Simulation summary

Formula; Symmetry; Functional; Conventional cell volume [Å³]; Number of formula units Z
MnMgTe2; Pna21; r²SCAN+rVV10; 515.4; 4